We ran r2SCAN on K2PdU3O12 [R-3m] and found that its unit cell volume (hexagonal axes, 54 atoms) is 955.3 Å³ and its volume per atom is 17.69 Å³.
When Be2SiC2 [P42/nmc] is calculated with r2SCAN, the unit cell volume is 82.20 Å³ and the number of atoms in the cell is 10.
We ran r2SCANh on Pd15Cu4Cd [P4/mmm] and found that its unit cell volume (20 atoms) is 289.4 Å³.
When Ba3Al2Si2 [Immm] is calculated with LDA, the unit cell volume is 410.7 Å³ and the number of atoms in the cell is 14.
We ran HSE06 on LaTcO2N [Pna21] and found that its unit cell volume is 249.8 Å³ and its number of formula units Z is 4.
When Co3Pd5 [P4/mmm] is calculated with PET-OMat-S (machine-learned potential), the unit cell volume (Z = 1) is 110.5 Å³.
We ran PBEsol on KNaCd2BiAs [Imm2] and found that its unit cell volume (24 atoms) is 679.9 Å³.
When orthorhombic ZnSiN2 is calculated with r2SCAN+rVV10, the unit cell volume is 163.5 Å³, the number of atoms in the cell is 16 and the volume per atom is 10.22 Å³.
We ran PBEsol on L12 Fe3Pd [Pm-3m] and found that its unit cell volume (Z = 1) is 49.53 Å³.
When Cd3S2Te [I-4m2] is calculated with revPBE0, the unit cell volume (12 atoms) is 348.5 Å³.
We ran r2SCAN on Pb2O3 [R-3] (remark: doubtful: it relaxed to a cell whose proportions differ from the given one's by over 8%) and found that its unit cell volume (hexagonal axes, Z = 6) is 534.8 Å³.
When CSe2 [Cmce] is calculated with r2SCAN+D3(BJ) (remark: doubtful: two programs disagree under rVV10), the unit cell volume is 346.4 Å³ and the number of atoms in the cell is 12.
When SrCu2N2 [P2/m] is calculated with PBE, the unit cell volume (Z = 1) is 71.66 Å³.
We ran HSEsol on Ag2PdCl4 [C2/m] and found that its unit cell volume (14 atoms) is 322.4 Å³ and its volume per atom is 23.03 Å³.
When InSn2IBr4 [I4/mcm] is calculated with r2SCAN+rVV10, the unit cell volume (Z = 4) is 1046 Å³ and the volume per atom is 32.69 Å³.
We ran rVV10 on KEuSiS4 [P21] and found that its unit cell volume (Z = 2) is 354.1 Å³.
We ran LDA on In4GaAs5 [Imm2] and found that its unit cell volume (20 atoms) is 529.7 Å³.
When Al2TeSe [R3m] is calculated with PBE+D3(BJ), the unit cell volume (hexagonal axes) is 328.6 Å³ and the number of formula units Z is 3.
When Ti2HfS4Se2 [Cm] is calculated with r2SCAN+D3(BJ), the unit cell volume (Z = 2) is 379.8 Å³.
When AgCuIn2S4 [Fmm2] is calculated with r2SCAN, the unit cell volume is 728.2 Å³ and the number of atoms in the cell is 32.
When Ga6PAs5 [Cm] is calculated with r2SCAN, the unit cell volume (24 atoms) is 535.4 Å³.
We ran r2SCAN on Ba2Pd4GaGe3 [P-4m2] and found that its unit cell volume is 210.9 Å³, its number of atoms in the cell is 10 and its volume per atom is 21.09 Å³.
We ran PBE on LaIn3 [Pm-3m] and found that its unit cell volume (4 atoms) is 110.1 Å³.
We ran r2SCAN on VHf2NbC4 [Pmmm] and found that its unit cell volume is 90.61 Å³ and its number of formula units Z is 1.